C3H5N9 (P-1) by r2SCAN+D3(BJ) => unit cell volume 325.7 Å³, number of formula units Z 2
hexagonal magnesium silicon nitride (MgSiN$_2$) (P-6m2) by PBE+D3(BJ) => unit cell volume (Z = 1) 51.58 Å³, volume per atom 12.90 Å³
rhombohedral CaHPZn (R-3m) by N12 => unit cell volume (hexagonal axes, Z = 6) 383.1 Å³
orthorhombic In$_2$N$_4$ScY (Pmm2) by optB86b-vdW => unit cell volume 103.0 Å³, number of formula units Z 1
orthorhombic AuKLi$_2$O$_2$ (Imm2) by MACE-MPA-0 (machine-learned potential) => unit cell volume (Z = 2) 194.9 Å³
LaRhSi3 (I4mm) by PBEsol => unit cell volume (Z = 2) 176.1 Å³
tetragonal Cd$_2$SiTe$_4$ (I-4) by HSEsol => unit cell volume (14 atoms) 443.0 Å³, volume per atom 31.64 Å³
alpha-yttrium dicarbide by r2SCAN+rVV10 => unit cell volume 82.82 Å³, number of formula units Z 2
Cu3Au-type MnPt$_3$ by PET-OMat-S (machine-learned potential) => unit cell volume 60.36 Å³, number of formula units Z 1, volume per atom 15.09 Å³
rock-salt GaP (Fm-3m) by HSE06 => unit cell volume 133.8 Å³, number of atoms in the cell 8, volume per atom 16.72 Å³
tetragonal MnNi$_2$ (I4/mmm) by rev-vdW-DF2 (remark: not the ground state) => unit cell volume (Z = 2) 63.11 Å³
tetragonal Ag$_2$CuSnTe$_4$ (I-42m) by MACE-MPA-0 (machine-learned potential) => unit cell volume 509.9 Å³, number of atoms in the cell 16, volume per atom 31.87 Å³
monoclinic Sb$_4$Se$_3$Te$_3$ (C2/m) by PBE+D3(BJ) => unit cell volume 585.9 Å³, number of formula units Z 2
rhombohedral zinc phosphide (Zn$_3$P$_2$) (R-3c) by r2SCAN => unit cell volume (hexagonal axes) 517.0 Å³, number of atoms in the cell 30, volume per atom 17.23 Å³
orthorhombic GeRuZr (Ima2) by PBE => unit cell volume (Z = 12) 601.6 Å³
orthorhombic Au$_2$K$_2$S$_3$ (Cmcm) by r2SCAN+rVV10 => unit cell volume (28 atoms) 734.4 Å³, volume per atom 26.23 Å³